crystal & symmetry & case & functional & remark & result \\
\hline
corundum-type In2O3 & R-3c & +1.5% biaxial strain in the (11-20) plane, other dimensions held & GGA-PBEsol & doubtful & static dielectric constant κ 14.2 \\
NbLaNaKO$_5$ & P4/nmm & hydrogen interstitial & HSE & - & E(+1/-1) - E$_{VBM}$ 3.46 eV; E$_{CBM}$ - E(+1/-1) 1.61 eV \\